Sm<sub>5</sub>Th<sub>3</sub>Sb<sub>8</sub> [R-3m]; r²SCAN+rVV10; cell volume (hexagonal axes): 1512 Å³; number of atoms in the cell: 48
Mg<sub>3</sub>SnSe<sub>4</sub> [P4/mmm]; DFT (PBEsol); cell volume: 176.8 Å³; number of atoms in the cell: 8
La<sub>2</sub>RhPt<sub>3</sub>Pb<sub>4</sub> [P-4m2]; PET-OMAD-S (machine-learned potential); cell volume (10 atoms): 236.0 Å³
SrCo3P [P4/nmm]; DFT (PBE); cell volume (Z = 2): 155.1 Å³
KTlI2 [P-3m1]; r2SCAN meta-GGA; cell volume: 177.9 Å³; number of atoms in the cell: 4
GaBP<sub>2</sub> [R3m]; DFT (PBEsol); cell volume (hexagonal axes, 12 atoms): 187.5 Å³
Ta<sub>2</sub>CSi [Pmm2]; PET-MAD-S 1.6 (machine-learned potential); cell volume: 56.99 Å³; number of formula units Z: 1; volume per atom: 14.25 Å³
Ta<sub>2</sub>Ni<sub>2</sub>GeSi [Pmc2<sub>1</sub>]; MACE-MPA-0 (machine-learned potential); cell volume: 165.8 Å³; number of formula units Z: 2; volume per atom: 13.82 Å³
TaReS<sub>3</sub>Te [P3m1]; optB88-vdW; cell volume (Z = 1): 126.9 Å³; volume per atom: 21.15 Å³
HgZnTe<sub>2</sub> [I-42d]; r²SCAN+rVV10; cell volume: 498.4 Å³; number of formula units Z: 4
SrMgZrPt<sub>2</sub> [I-4m2]; optB86b-vdW; cell volume: 225.3 Å³; number of atoms in the cell: 10; volume per atom: 22.53 Å³
InAlS<sub>3</sub> [P6<sub>3</sub>/mmc]; PET-OMAD-S (machine-learned potential); cell volume (10 atoms): 204.2 Å³
KSc<sub>2</sub>InSe<sub>4</sub> [P2/m]; r²SCAN+rVV10; cell volume: 202.6 Å³; number of formula units Z: 1
rock-salt SnTe [Fm-3m]; HSE12; cell volume: 255.2 Å³; number of formula units Z: 4; volume per atom: 31.90 Å³
ordered Zr<sub>0.5</sub>Ti<sub>0.5</sub>Se<sub>2</sub> [P-4m2]; PET-MAD-S 1.6 (machine-learned potential); cell volume: 139.5 Å³; number of atoms in the cell: 6
ErU<sub>2</sub>O<sub>2</sub>S<sub>3</sub> [I4/mmm]; r2SCAN meta-GGA; cell volume: 308.8 Å³; number of atoms in the cell: 16; volume per atom: 19.30 Å³
Mg<sub>3</sub>Al<sub>2</sub>Se<sub>6</sub> [R3]; r2SCAN meta-GGA; cell volume (hexagonal axes): 874.8 Å³; number of atoms in the cell: 33
Ga5Al2P3Sb4 [R3m]; PET-OMAD-S+D3(BJ) (machine-learned potential); cell volume (hexagonal axes, 42 atoms): 1009 Å³
SbB<sub>6</sub>N<sub>7</sub> [Fmm2]; r²SCAN+D3(BJ); cell volume (Z = 4): 566.4 Å³; volume per atom: 10.11 Å³
Li<sub>2</sub>SrSiS<sub>4</sub> [I-42m]; r²SCAN+rVV10; cell volume (Z = 2): 322.9 Å³
Sr [Fm-3m]; SevenNet-l3i5 (machine-learned potential); cell volume: 219.1 Å³; number of atoms in the cell: 4
SnHg<sub>3</sub>S<sub>4</sub> [P-43m]; r²SCAN+SOC; cell volume: 220.6 Å³; number of formula units Z: 1
rock-salt RbBr [Fm-3m]; revPBE; cell volume (8 atoms): 375.7 Å³
zinc-blende AgI; r²SCAN+rVV10; cell volume (Z = 4): 276.9 Å³; volume per atom: 34.61 Å³
Hg<sub>3</sub>Se<sub>2</sub>Te [Cm]; N12; cell volume: 377.9 Å³; number of atoms in the cell: 12
Ga2In8AsP3Sb6 [Pm]; r2SCAN meta-GGA; cell volume: 607.6 Å³; number of formula units Z: 1
BaPdS2 [Cmcm]; r2SCAN meta-GGA; cell volume: 413.2 Å³; number of atoms in the cell: 16
PtMoSe<sub>3</sub>Te [P3m1]; PBE+D3(BJ); cell volume: 125.6 Å³; number of atoms in the cell: 6
Ag<sub>5</sub>Sn<sub>2</sub> [P-1]; PET-MAD-S 1.6 (machine-learned potential); cell volume (Z = 1): 136.2 Å³; volume per atom: 19.45 Å³
GdGaO<sub>3</sub> [Pnma]; r2SCAN meta-GGA; cell volume (Z = 4): 225.2 Å³
PbHfO3 [R-3]; r2SCAN meta-GGA; cell volume (hexagonal axes, Z = 6): 521.4 Å³
NaLaO2 [R-3m]; DFT (PBE); cell volume (hexagonal axes): 198.4 Å³; number of atoms in the cell: 12